First-principles data

[r2SCAN+rVV10, harmonic, at constant volume] Li2ZnS2 [P3m1, no. 156]: harmonic heat capacity at 298 K by r2SCAN = 108.5 J/(mol K)